Computed values

At the DFT (r2SCAN) level, Cm4NiRh3 in Pmm2 shows a Cm 6d partial density of states at the Fermi level per eV per Cm atom of 0.39, a Cm 5f partial density of states at the Fermi level per eV per Cm atom of 0.064, a Ni 3d projected DOS at the Fermi level (states/eV per Ni atom) of 0.26 and a Rh 4d projected DOS at the Fermi level (states/eV per Rh atom) of 0.21.
According to DFT (r2SCAN), La4NiZn3 in P4/mmm has a La 5d projected DOS at the Fermi level (states/eV per La atom) of 1.19, a La 4f projected DOS at the Fermi level (states/eV per La atom) of 0.11, a Ni 3d projected DOS at the Fermi level (states/eV per Ni atom) of 0.42 and a Zn 3d projected DOS at the Fermi level (states/eV per Zn atom) of 0.020.
According to r2SCAN+U, the (110) surface plane of BaFeF4 in Cmc21 (F-terminated, with Ba beneath) has a bulk CBM minus lowest unoccupied surface-state energy of 0.37 eV and an isotropic surface stress f (tensile positive) of 0.1 N/m.
At the r2SCAN+rVV10 and r2SCAN level, SrLaSbTe in R3m shows an electron Fröhlich coupling constant of 0.835, an electron polaron binding energy of 17 meV, an electron polaron mass of 0.37 m₀, a dimensionless Fröhlich hole–phonon coupling constant of 0.979, a hole polaron binding energy of 20 meV and a polaronic hole mass of 0.62 m₀.
At the DFT (r2SCAN) level, HgIr2S4 in Fd-3m shows a computed bandgap energy of 1.09 eV.
According to DFT (r2SCAN), strontium tantalum oxynitride (SrTaO2N) in Cc has a powder SHG coefficient of 13.0 pm/V, a maximum SHG coefficient d for parallel pump and harmonic polarizations of 26.6 pm/V and a Miller's ratio of 0.099 pm/V.
According to r2SCAN with HSE06 band edges, Ti on In's site in ZnInGaO4 in R3m (remark: further charges may be stable) has a number of unpaired electrons per defect of charge +1 of 0.00 and a number of unpaired electrons per defect of charge 0 of 1.
According to DFT (r2SCAN), SrAu2P in I-4m2 has a lightness (L*) of 63, a colour parameter a* of 5, a b* value of -20 and a chroma (C*_ab) of 20.
At the DFT (r2SCAN) level, Sc2PdZn in P4/mmm shows a density of electronic states at ε_F of 0.61 per eV per atom.
According to DFT (r2SCAN), VZn in Cmme has an atomic volume of 13.5 Å³/atom.
According to r2SCAN+rVV10 with HSE06 band edges, BiOBr monolayer supported on HfSiS (remark: this method failed a lab check: a barrier's change between two contacts, against spectra) has a Schottky barrier Φ_p of 3.15 eV.
At the r2SCAN with HSE06 band edges level, Pt3Ba on amorphous SiO2 (remark: a learned potential made the glass; doubtful) shows a Schottky barrier Φ_p of 6.12 eV.
At the r2SCAN+U level, PbPuCl6 in R-3 shows a saturation magnetisation μ_0M_s of 0.19 T.
At the r2SCAN+rVV10 level, Mn3InGaAs4 in R3m shows a heat of formation of -0.29 eV per atom.
At the hybrid DFT (HSE06) level, interstitial Ga in 3C-gallium(III) phosphide (remark: further charges may be stable) shows an E(2+/+) - E_VBM of 0.70 eV, an E_CBM - E(2+/+) of 1.56 eV, an E(+/0) - E_VBM of 2.23 eV and an E_CBM - E(+/0) of 0.03 eV.
At the DFT (r2SCAN) level, RhIr3 in Pm-3m shows a Rh 4d projected DOS at the Fermi level (states/eV per Rh atom) of 0.86 and an Ir 5d projected DOS at the Fermi level (states/eV per Ir atom) of 0.92.
At the DFT (r2SCAN) level, Hf4Mo3Mn5 in P-6m2 shows a shear modulus μ of 75 GPa and a Young modulus of 186 GPa.
According to r2SCAN + SOC, CsCl4F in C2/m has a r2SCAN E_g w/ SOC of 2.60 eV.
According to DFT (r2SCAN), Gd2H4Te in R-3m has a total magnetic moment per atom of 0.00 μB per atom.
At the DFT (PBEsol) level, Sc2InAlN4 in P2/m shows an atomic volume of 10.8 Å³/atom.
According to rev-vdW-DF2, Bi3Te4 in R-3m has an interlayer sliding barrier of 7.53 meV Å⁻² and a sliding energy barrier (higher value if there are two interlayer gaps) of 7.53 meV Å⁻².
At the DFT (r2SCAN) level, strontium hafnium sulfide (SrHfS3) in P21/m shows a formation energy relative to the convex hull of 65 meV/atom, a crystal binding energy relative to isolated atoms of 5.44 eV per atom, a ρ_calc of 5.02 g/cm³ and a DFT+SOC formation energy of -2.030 eV per atom.
According to r2SCAN+rVV10, Fm-3m Yb(111) on P63/mmc Hf2S(10-10), fit 2 has an interfacial work of separation of 1.84 J m⁻², a shortest film–substrate distance of 2.72 angstrom and a CPD of -1.51 eV.
At the strained cells' levels (r2SCAN, without spin-orbit coupling) level, beta-Ga2Se3 in Cc shows a hole deformation potential of 2.0 eV.